Calculated properties

According to r2SCAN, tetragonal K2P2TeO8 [P4bm, no. 100] has a heat of formation of -2.1 eV per atom. At the HSE06 level, rhombohedral Sc4PtNi2Ga [R-3m, no. 166] shows a heat of formation of -0.8 eV per atom. According to HSE06, InSiSe3 [P-31m] has a heat of formation of -0.6 eV per atom. At the r²SCAN+rVV10 level, tetragonal Ag2Cd7S8 [P-4m2, no. 115] shows a heat of formation of -0.6 eV per atom. According to r²SCAN+rVV10, RbHg2S2Br [P21/m] has a heat of formation of -0.7 eV per atom. At the r2SCAN level, rhombohedral Li2PtGa2 [R-3m, no. 166] shows a heat of formation of -0.7 eV per atom. At the r²SCAN+rVV10 level, trigonal NaSrInCl6 [P-31c, no. 163] shows a heat of formation of -2.1 eV per atom. According to PET-OMat-S (machine-learned potential), rhombohedral Zn2SeTe [R3m, no. 160] (R3m-ordered, unlike-pair fraction 12%) has a heat of formation of -0.6 eV per atom. As measured, AlF3 (R-3c) has a formation enthalpy of -355.8 kcal/mol (298 K). At the r2SCAN level, kappa-AlF3 shows a heat of formation of -3.9 eV per atom. According to HSE06, monoclinic W5Ag2 [C2/m, no. 12] (remark: doubtful: it includes the strain energy of another functional's geometry) has a heat of formation of 0.4 eV per atom. According to r2SCAN, Cs2PtF6 [P-3m1] has a heat of formation of -2.4 eV per atom. According to PBEsol, trigonal La4Al2N3 [P-3m1, no. 164] has a heat of formation of -0.9 eV per atom. At the PET-OMat-S (machine-learned potential) level, trigonal HgZnSSe [P3m1, no. 156] shows a heat of formation of -0.4 eV per atom. According to r²SCAN+rVV10, trigonal In3AsTe2 [P-3m1, no. 164] has a heat of formation of -0.3 eV per atom. According to optB88-vdW, orthorhombic TiWO5 [Amm2, no. 38] (remark: doubtful: it includes the strain energy of another functional's geometry) has a heat of formation of -2.5 eV per atom. At the r2SCAN level, orthorhombic CaScMg7Sn [Amm2, no. 38] shows a heat of formation of -0.2 eV per atom. At the LDA level, orthorhombic Cs2Rb2KNa3S4 [Fmm2, no. 42] shows a heat of formation of -1.3 eV per atom. According to rSCAN, hexagonal ZrAuGa [P6_3mc, no. 186] has a heat of formation of -0.7 eV per atom. According to PBEsol, tetragonal Sc2AuAl [P4/mmm, no. 123] has a heat of formation of -0.6 eV per atom. According to r²SCAN+rVV10, monoclinic Fr2KCu2Cl6 [C2/m, no. 12] has a heat of formation of -1.6 eV per atom. At the r²SCAN+rVV10 level, monoclinic NdSmCl3 [C2/m, no. 12] shows a heat of formation of -2.2 eV per atom. At the SevenNet-0 (machine-learned potential) level, tetragonal RhIn2 [P4/mmm, no. 123] shows a heat of formation of -0.4 eV per atom. According to r2SCAN, MnFeS3 [P21/m] has a heat of formation of -0.6 eV per atom. According to r²SCAN-L, D022 NbAl3 has a heat of formation of -0.5 eV per atom.